Calculated properties

[vdW-DF-cx] SrCu2O3 in Cmmm: cell volume = 157.0 Å³, number of atoms in the cell = 12
[HSE] ZrCoAs in P4/nmm: volume of the conventional unit cell = 104.3 Å³, number of formula units Z = 2
[r²SCAN] BaZn2Sn2 in P4/nmm: cell volume = 255.9 Å³, number of atoms in the cell = 10
[r²SCAN] Mg3MnScN4 in P2/m: volume of the conventional unit cell (54 atoms) = 644.8 Å³, volume per atom = 11.94 Å³
[BEEF-vdW] HZO (HfZrO4) in Pc: unit-cell volume (12 atoms) = 143.2 Å³, volume per atom = 11.94 Å³
[GGA-PBEsol] NbVO5 in Pnma: volume of the unit cell = 461.1 Å³, number of formula units Z = 4
[GFN1-xTB (tight binding)] SnSi5C6 in Pmm2: unit-cell volume = 138.6 Å³, number of atoms in the cell = 12, volume per atom = 11.55 Å³
[GGA-PBEsol] K2CaIBr3 in Cm: unit cell volume = 475.4 Å³, number of atoms in the cell = 14
[GGA-PBE] YBiAl2O6 in P-3m1: unit-cell volume = 125.9 Å³, number of atoms in the cell = 10, volume per atom = 12.59 Å³
[B3LYP] paramelaconite (Cu4O3): unit cell volume (Z = 4) = 348.0 Å³, volume per atom = 12.43 Å³
[HSE] CaV3O8 in C2/m: conventional cell volume (24 atoms) = 322.1 Å³
[GGA-PBEsol] Nb3V3AlSn in R3: volume of the conventional unit cell (hexagonal axes) = 382.3 Å³, number of atoms in the cell = 24, volume per atom = 15.93 Å³